DFT results

r²SCAN predicts that VCoGa8 intermetallic [P4/mmm, no. 123] has a density of 6.39 g/cm³, a signed distance to the hull of all other phases (positive above) of 228 meV per atom, a cohesion energy of 3.16 eV atom⁻¹ and a density of states at the Fermi level of 0.47 per eV per atom.

r²SCAN predicts that sodium cobalt indium sulfide (NaCo2InS4) [P-3m1, no. 164] has a net magnetization of 0.0 μB per atom.

r²SCAN predicts that gallium vanadate (GaVO4) [I-4, no. 82] has a formation enthalpy of -2.3 eV atom⁻¹.

r2SCAN+rVV10 gives EuPbBi2 intermetallic [P4/mmm, no. 123] a density of 10.62 g/cm³, a signed distance to the hull of all other phases (positive above) of 26 meV per atom, a cohesion energy of 3.19 eV atom⁻¹ and a density of states at the Fermi level of 0.64 per eV per atom.

r2SCAN+U predicts that lutetium cobalt gallium oxide (LuCoGaO4) [R3m, no. 160] has a net magnetization of 0.0 μB per atom.

PBE predicts that strontium bismuth scandium oxide (Sr2BiScO6) [P21/c, no. 14] has a density of 6.14 g/cm³, a signed distance to the hull of all other phases (positive above) of -48 meV per atom and a cohesion energy of 5.28 eV atom⁻¹.

r2SCAN+rVV10 gives BaHg [Pm-3m] a formation enthalpy of -0.6 eV atom⁻¹.

HSE06 predicts that cristobalite-type boron arsenate has a calculated minimum vertical band gap of 7.153 eV.

HSE06 gives MnNa2GeS4 [I-4, no. 82] a calculated minimum direct energy gap of 3.26 eV.

r2SCAN+rVV10 predicts that scandium(III) selenide (Sc2Se3) [Fddd, no. 70] has a density of 4.55 g/cm³ and a cohesion energy of 5.28 eV atom⁻¹. In experiments on it, the density is 4.55 g/cm³ (Sc2S3 type, orthorhombic, 298 K) and the cohesive energy is 4.91 eV per atom (heats of formation).

r2SCAN+rVV10 gives Pd2HgSb2 [P3m1] (no spin) a density of 10.05 g/cm³, a cohesion energy of 3.35 eV atom⁻¹ and a density of states at the Fermi level of 0.448 per eV per atom.

PBEsol predicts that molybdenum tantalum carbide (MoTaC2) [R3m, no. 160] has a density of states within about 0.2 eV of the Fermi energy of 0.614 states/eV per atom, a ⟨vF⟩ of 3.799 10⁵ m/s, a VRH shear modulus G of 49.26 GPa, an E_Hill of 138.5 GPa, an elastic stiffness c11 of 314.2 GPa and an elastic stiffness c12 of 220.9 GPa.